Simulation summary

Task: estimate the PET-OMAD-S (machine-learned potential) result for Li2MgI4 (P-42m).
Answer: volume of the unit cell 245.9 Å³ and number of formula units Z 1

Task: estimate the MACE-MPA-0+D3(BJ) (machine-learned potential) result for zinc-blende cadmium(II) telluride.
Answer: volume of the unit cell 280.8 Å³ and number of formula units Z 4

Task: estimate the r²SCAN result for cobalt digermanide (CoGe2) (Cmce).
Answer: volume of the unit cell 338.4 Å³ and number of formula units Z 8

Task: estimate the r²SCAN result for Mg4S5O3 (R3).
Answer: volume of the unit cell (hexagonal axes) 539.0 Å³ and number of formula units Z 3

Q: What does PBEsol give for MoSn2 (P6_222)?
A: The volume of the unit cell (9 atoms) is 172.5 Å³.

Q: What does r²SCAN+rVV10 give for Bi2In3S7 (Cmc2_1)?
A: The volume of the unit cell (48 atoms) is 1177 Å³.

Task: estimate the r²SCAN result for CaTaNO2 (Pmc2_1).
Answer: volume of the unit cell 126.4 Å³ and number of atoms in the cell 10

Task: estimate the r²SCAN result for Pd2AuCuSn4 (P-3m1).
Answer: volume of the unit cell 162.5 Å³ and number of formula units Z 1

Task: estimate the r²SCAN result for NaNbO3 (P4mm).
Answer: volume of the unit cell 62.36 Å³ and number of formula units Z 1

Q: What does r²SCAN give for Fe2Co2Ni5Au3 (Cm)?
A: The volume of the unit cell is 304.1 Å³ and the number of atoms in the cell is 24.

Task: estimate the r²SCAN result for Ga4AlP4As (I-4m2).
Answer: volume of the unit cell 415.9 Å³ and number of formula units Z 2

Task: estimate the r²SCAN result for Cr2TiO5 (C2/c).
Answer: volume of the unit cell (32 atoms) 323.5 Å³ and volume per atom 10.11 Å³

Task: estimate the PBE result for CdRh2O4 (Fd-3m).
Answer: volume of the unit cell (56 atoms) 703.0 Å³

Task: estimate the HSE06 result for SrMoS4 (I4_1/amd).
Answer: volume of the unit cell 703.9 Å³, number of formula units Z 4 and volume per atom 29.33 Å³

Task: estimate the r²SCAN result for LaSc4S6 (Cmcm).
Answer: volume of the unit cell 874.3 Å³, number of formula units Z 4 and volume per atom 19.87 Å³

Q: What does PET-OMat-S (machine-learned potential) give for YPdSi (P6_3/mmc)?
A: The volume of the unit cell (6 atoms) is 118.8 Å³.

Q: What does PBE0 give for CsTlLi2Sn2S4 (Cm) (remark: doubtful: it relaxed to a cell whose proportions differ from the given one's by over 8%)?
A: The volume of the unit cell is 579.0 Å³ and the number of atoms in the cell is 20.

Task: estimate the r²SCAN result for Li2BaIn2Sn2 (R-3m).
Answer: volume of the unit cell (hexagonal axes) 563.0 Å³ and number of formula units Z 3

Task: estimate the r²SCAN result for Nb2CSi (P-6m2).
Answer: volume of the unit cell 55.59 Å³, number of formula units Z 1 and volume per atom 13.90 Å³

Q: What does r²SCAN give for Nb2Ni (P6_3/mmc)?
A: The volume of the unit cell is 93.19 Å³ and the number of atoms in the cell is 6.

Q: What does PBEsol give for Zn2Sc2Zr (I4/mmm)?
A: The volume of the unit cell (Z = 2) is 190.6 Å³.

Task: estimate the HSE06 result for α-diiron trioxide.
Answer: volume of the unit cell (hexagonal axes, Z = 6) 301.2 Å³ and volume per atom 10.04 Å³

Task: estimate the PBEsol result for ordered Ta0.75Nb0.25Ru3 (Im-3m).
Answer: volume of the unit cell 457.7 Å³, number of atoms in the cell 32 and volume per atom 14.30 Å³

Task: estimate the rVV10 result for ReSSe (P-6m2).
Answer: volume of the unit cell 118.6 Å³ and number of formula units Z 2

Task: estimate the HSE06 result for Ni6Zn2N (P4/mmm).
Answer: volume of the unit cell 96.04 Å³, number of formula units Z 1 and volume per atom 10.67 Å³

Task: estimate the SG4 result for barium ruthenium trioxide (BaRuO3) (P6_3mc).
Answer: volume of the unit cell 142.3 Å³ and number of atoms in the cell 10

Task: estimate the r²SCAN result for PuNiC2 (Amm2).
Answer: volume of the unit cell (8 atoms) 101.5 Å³ and volume per atom 12.69 Å³

Task: estimate the r²SCAN result for MoVC2 (R-3m).
Answer: volume of the unit cell (hexagonal axes) 115.7 Å³ and number of formula units Z 3

Task: estimate the PBEsol result for Mg5CdO6 (P-3m1).
Answer: volume of the unit cell (Z = 1) 119.4 Å³

Task: estimate the r²SCAN+rVV10 result for Fr2ZnTiS4 (Fddd).
Answer: volume of the unit cell (Z = 8) 2020 Å³

Task: estimate the r²SCAN result for Hf2CuSi2 (C2/m).
Answer: volume of the unit cell 315.6 Å³, number of formula units Z 4 and volume per atom 15.78 Å³

Q: What does r²SCAN+rVV10 give for Zr2AlN (R-3m)?
A: The volume of the unit cell (hexagonal axes) is 195.8 Å³ and the number of atoms in the cell is 12.